Compound, Symmetry, Method, Result
AuMgO₂, C2/m, DFT (r2SCAN), unit cell volume 193.7 Å³; number of atoms in the cell 16; volume per atom 12.11 Å³
Zn₂SrCl₂F₄, Cm, SevenNet-0+D3(BJ) (machine-learned potential), unit cell volume (Z = 2) 309.9 Å³; volume per atom 17.22 Å³
Al₂Au₂SeS₃, C2, DFT (r2SCAN), unit cell volume 350.1 Å³; number of atoms in the cell 16
CuIn, P6₃/mmc, optB88-vdW, unit cell volume (4 atoms) 77.44 Å³